DFT results

Ca-Rh-In compound Ca₂Rh₂In (Immm, No. 71) / r2SCAN / bulk resistivity times mean free path along the axis where the product is largest: 27.5 ×10⁻¹⁶ Ω m²
Ti-V-Al compound TiVAl (C2/m, No. 12) / r2SCAN / bulk resistivity times mean free path along the axis where the product is largest: 66.0 ×10⁻¹⁶ Ω m²
chromium nickel boride CrNiB (C2/m, No. 12) / r2SCAN / bulk resistivity times mean free path along the axis where the product is largest: 41.1 ×10⁻¹⁶ Ω m²
La₂Rh₄GeSi₃ (P4̄m2, No. 115) / r2SCAN / bulk resistivity times mean free path along the axis where the product is largest: 52.9 ×10⁻¹⁶ Ω m²
cerium cobalt silicide CeCoSi (P4/nmm, No. 129) / r2SCAN / bulk resistivity times mean free path along the axis where the product is largest: 29.8 ×10⁻¹⁶ Ω m² / transport spin polarization Pt: -34 %
Au4GaBi5 (C2/m) / r2SCAN+rVV10 / bulk resistivity times mean free path along the axis where the product is largest: 21.8 ×10⁻¹⁶ Ω m²
Mo-Ni-Rh compound Mo₅NiRh₆ (Immm, No. 71) / r2SCAN / bulk resistivity times mean free path along the axis where the product is largest: 18.5 ×10⁻¹⁶ Ω m²
La-Pd-Sn compound La₂PdSn₄ (Amm2, No. 38) / r2SCAN / bulk resistivity times mean free path along the axis where the product is largest: 42.9 ×10⁻¹⁶ Ω m²
Y2Pt4Ge3Sb (P-4m2) / r2SCAN / bulk resistivity times mean free path along the axis where the product is largest: 23.7 ×10⁻¹⁶ Ω m²
Ta-Pt-Zn compound TaPt₈Zn₂ (C2/m, No. 12) / r2SCAN / bulk resistivity times mean free path along the axis where the product is largest: 21.1 ×10⁻¹⁶ Ω m²
ScTi9N9 (P-1) / r2SCAN / bulk resistivity times mean free path along the axis where the product is largest: 21.2 ×10⁻¹⁶ Ω m²
La-Rh-In compound LaRhIn₅ (P4/mmm, No. 123) / r2SCAN / bulk resistivity times mean free path along the axis where the product is largest: 25.3 ×10⁻¹⁶ Ω m²
Mn-Co compound Mn₃Co (Immm, No. 71) / r2SCAN / bulk resistivity times mean free path along the axis where the product is largest: 20.1 ×10⁻¹⁶ Ω m²
CaCo2Ge2 (I4/mmm) / r2SCAN / bulk resistivity times mean free path along the axis where the product is largest: 21.8 ×10⁻¹⁶ Ω m²
Na-Ce-Sn compound NaCeSn (P6₃/mmc, No. 194) / r2SCAN / bulk resistivity times mean free path along the axis where the product is largest: 167 ×10⁻¹⁶ Ω m²
Sr-Mg-Rh compound SrMg₃Rh (P2₁/m, No. 11) / r2SCAN / bulk resistivity times mean free path along the axis where the product is largest: 24.1 ×10⁻¹⁶ Ω m²